First-principles data

With r²SCAN, we obtain for IrTi$_{3}$Zr$_{2}$ (space group #166) a resistivity at 300 K of 57.8 μΩ cm.
Calculations on PdV$_{2}$N (space group #194) (in the unit cell of Ti$_{2}$PdN) with r²SCAN yield a resistivity at 300 K of 28.4 μΩ cm.
Calculations on Al$_{8}$Zr$_{3}$Y (space group #160) with r²SCAN (remark: doubtful) yield a resistivity at 300 K of 34.4 μΩ cm.
With GGA-PBEsol, we obtain for LaCaN$_{4}$ (space group #5) (in the unit cell of SrLaN$_{4}$) a resistivity at 300 K of 27.3 μΩ cm.
Calculations on AlZr$_{2}$C (space group #166) with r²SCAN yield a resistivity at 300 K of 24.0 μΩ cm.
With GGA-PBEsol, we obtain for Cr$_{2}$CuSe$_{4}$ (space group #227) a resistivity at 300 K of 71.0 μΩ cm. In experiments on Cr2CuSe4 (Fd-3m), the resistivity is 280 μΩ cm (spinel, polycrystal, 298 K, hot-pressed, over 90% dense, van der Pauw).
Calculations on Ru$_{2}$CaP$_{2}$ (space group #139) with r²SCAN yield a resistivity at 300 K of 20.0 μΩ cm.
With r²SCAN, we obtain for Zr$_{3}$GeN (space group #63) a resistivity at 300 K of 37.0 μΩ cm.
Calculations on CoSrSi (space group #129) with r²SCAN yield a resistivity at 300 K of 18.0 μΩ cm.
With r²SCAN, we obtain for W4Pt (space group R-3m) (on the lattice of V4Pt) a resistivity at 300 K of 20.6 μΩ cm.
With GGA-PBEsol, we obtain for MoTi$_{3}$Si$_{2}$Ge$_{2}$ (space group #25) a resistivity at 300 K of 28.9 μΩ cm.
With GGA-PBEsol, we obtain for CuPt$_{2}$Hf (space group #139) a resistivity at 300 K of 9.0 μΩ cm.
With r²SCAN, we obtain for NbW (space group Amm2) a resistivity at 300 K of 6.3 μΩ cm.
With r²SCAN, we obtain for VTiB$_{2}$ (space group #51) a resistivity at 300 K of 16.3 μΩ cm.
With r²SCAN, we obtain for PtCu3 (space group Pm-3m) a resistivity at 300 K of 3.2 μΩ cm. In experiments on PtCu3 (Pm-3m), the resistivity is 2.7 μΩ cm (298 K, ordered, phonon part only).
Calculations on SnPdHo (space group #62) with r²SCAN yield a resistivity at 300 K of 36.0 μΩ cm.
With PBEsol+SOC, we obtain for PtBa (space group #194) a resistivity at 300 K of 39.0 μΩ cm.